{"formula": "Ba6Si2Sb", "sg": "#71", "xc": "r²SCAN", "volume of the conventional unit cell (Z = 4) [Å³]": 1480, "volume per atom [Å³]": 41.10}
{"formula": "intermetallic Ti3Mo2Cu", "sg": "#123", "xc": "optPBE-vdW", "volume of the unit cell (6 atoms) [Å³]": 93.84, "volume per atom [Å³]": 15.64}
{"formula": "GeSe2 (germanium diselenide)", "sg": "#141", "xc": "MACE-MPA-0 (machine-learned potential)", "cell volume [Å³]": 266.2, "number of formula units Z": 4}
{"formula": "InGa3TeSe3", "sg": "#156", "xc": "PBE+D3(BJ)", "cell volume [Å³]": 215.7, "number of formula units Z": 1, "volume per atom [Å³]": 26.96}
{"formula": "Zr2CSn MAX phase", "sg": "#194", "xc": "r²SCAN", "unit cell volume (Z = 2) [Å³]": 144.6}
{"formula": "RuSiSe", "sg": "#31", "xc": "r²SCAN+rVV10", "cell volume [Å³]": 98.10, "number of atoms in the cell": 6}
{"formula": "Cu5Si2", "sg": "P21/m", "xc": "r²SCAN", "unit cell volume (Z = 10) [Å³]": 864.5}
{"formula": "tin silicide (SnSi3)", "sg": "#31", "xc": "GGA-PBEsol", "unit cell volume [Å³]": 188.2, "number of atoms in the cell": 8}
{"formula": "HfSiGe2O8", "sg": "#12", "xc": "GGA-PBEsol", "unit cell volume (Z = 2) [Å³]": 233.1, "volume per atom [Å³]": 9.713}
{"formula": "Ba4As2O", "sg": "#107", "xc": "r²SCAN", "volume of the unit cell (14 atoms) [Å³]": 462.1}
{"formula": "Cs2Sn2S3", "sg": "P63/mmc", "xc": "r²SCAN+rVV10", "volume of the conventional unit cell (Z = 2) [Å³]": 524.7}
{"formula": "cerium bismuth iodide (Ce2BiI2)", "sg": "#166", "xc": "r²SCAN+rVV10", "unit cell volume (hexagonal axes, Z = 3) [Å³]": 587.4}
{"formula": "Al4PAs3", "sg": "Amm2", "xc": "WC", "cell volume (16 atoms) [Å³]": 356.7}
{"formula": "MnF4 (manganese tetrafluoride)", "sg": "#139", "xc": "GGA-PBE", "unit cell volume [Å³]": 145.9, "number of formula units Z": 2}
{"formula": "Ca4SSe3", "sg": "#65", "xc": "r²SCAN", "conventional cell volume [Å³]": 405.7, "number of atoms in the cell": 16}
{"formula": "intermetallic CoNiCu", "sg": "#107", "xc": "LDA", "unit-cell volume [Å³]": 62.01, "number of formula units Z": 2}
{"formula": "titanium tungsten boride (TiWB3)", "sg": "#63", "xc": "r²SCAN", "unit cell volume (20 atoms) [Å³]": 184.4}
{"formula": "AlW4", "sg": "I4/m", "xc": "r²SCAN", "cell volume V [Å³]": 156.5, "number of atoms in the cell": 10, "volume per atom [Å³]": 15.65}
{"formula": "intermetallic BaAl5", "sg": "#191", "xc": "r²SCAN", "volume of the conventional unit cell (6 atoms) [Å³]": 137.3}
{"formula": "MgGa2O4", "sg": "Pnma", "xc": "r²SCAN", "unit-cell volume [Å³]": 265.2, "number of formula units Z": 4}
{"formula": "intermetallic Ir2Cu2Ni", "sg": "#12", "xc": "PET-OMat-S (machine-learned potential)", "volume of the unit cell [Å³]": 130.1, "number of formula units Z": 2}
{"formula": "niobium molybdenum oxide (NbMo3O8)", "sg": "#1", "xc": "r²SCAN", "unit cell volume (Z = 1) [Å³]": 134.3, "volume per atom [Å³]": 11.19}
{"formula": "In2PAs", "sg": "#156", "xc": "SevenNet-0 (machine-learned potential)", "volume of the conventional unit cell (12 atoms) [Å³]": 334.5}
{"formula": "gallium aluminum arsenide (Ga2AlAs3)", "sg": "#156", "xc": "PBE+D3(BJ)", "volume of the unit cell (Z = 2) [Å³]": 276.6, "volume per atom [Å³]": 23.05}
{"formula": "dimorphite (As4S3)", "sg": "Pnma", "xc": "r²SCAN+D4", "volume of the unit cell (28 atoms) [Å³]": 741.4}
{"formula": "Na2TaSBr5", "sg": "#107", "xc": "r²SCAN", "cell volume V (18 atoms) [Å³]": 571.7}
{"formula": "intermetallic PtPb", "sg": "#194", "xc": "HSE", "cell volume [Å³]": 88.40, "number of formula units Z": 2, "volume per atom [Å³]": 22.10}
{"formula": "Li2Si5O11", "sg": "C2", "xc": "r²SCAN", "volume of the conventional unit cell [Å³]": 978.5, "number of atoms in the cell": 72, "volume per atom [Å³]": 13.59}
{"formula": "ruthenium nickel silicide (RuNi3Si8)", "sg": "#12", "xc": "r²SCAN+rVV10", "volume of the unit cell [Å³]": 319.6, "number of formula units Z": 2}
{"formula": "scandium aluminum nitride (ScAlN2)", "sg": "#166", "xc": "GGA-PBE", "unit cell volume (hexagonal axes) [Å³]": 119.8, "number of formula units Z": 3}
{"formula": "intermetallic TiSn2", "sg": "#140", "xc": "PET-OMat-S (machine-learned potential)", "cell volume V (Z = 4) [Å³]": 273.8}
{"formula": "MgBeSnPbAs4", "sg": "#1", "xc": "MACE-MPA-0 (machine-learned potential)", "volume of the unit cell [Å³]": 624.0, "number of formula units Z": 3}